a (101̄0)-oriented hcp strontium surface (thickness t = 10.8 Å) was studied in optB86b-vdW (remark: doubtful), where its electronic DOS in a window of about ±0.2 eV centered on the Fermi energy equals 1.396 states/eV per atom.